1. LuPS₄ (P2₁/c), (110) facet, top layer S, then 2 S, from the bulk band edges: HSE surface ionization energy 7.1 eV
2. Mo₂FeS₄ (C2/c), (201̄) facet, top layer a half-occupied layer of S, then a half-occupied layer of S, Fe, Fe, Mo, Mo, 2 S, a half-occupied layer of S, 2 S, 2 S, Mo, Mo, Fe, Fe, Mo, Mo, 2 S, 2 S and 2 S, from the bulk band edges: r²SCAN surface ionization energy 4.8 eV